Task: estimate the r²SCAN result for cubic MnRh2S4 [Fd-3m].
Answer: volume of the conventional unit cell 1004 Å³ and number of atoms in the cell 56

Task: estimate the r²SCAN result for Co8Ni23Ru [P4/mmm].
Answer: cell volume V (Z = 1) 344.0 Å³

Q: What does PET-OMAD-S (machine-learned potential) give for cubic LaCu3B [Pm-3m]?
A: The cell volume V (5 atoms) is 75.00 Å³.

Task: estimate the r²SCAN result for monoclinic NaAlMoO5 [Cc].
Answer: unit cell volume (Z = 4) 400.0 Å³

Task: estimate the PBEsol result for rhombohedral Si2Al3 [R-3m].
Answer: volume of the unit cell (hexagonal axes) 228.3 Å³ and number of atoms in the cell 15

Task: estimate the r²SCAN result for monoclinic SnGe4O9 [C2].
Answer: unit cell volume (Z = 2) 358.4 Å³

Q: What does MS1 give for tetragonal Ag3BiO4 [I-42m]?
A: The cell volume V (16 atoms) is 282.0 Å³ and the volume per atom is 17.63 Å³.

Q: What does r²SCAN give for orthorhombic MgVB14 [Imma]?
A: The unit cell volume is 495.4 Å³ and the number of formula units Z is 4.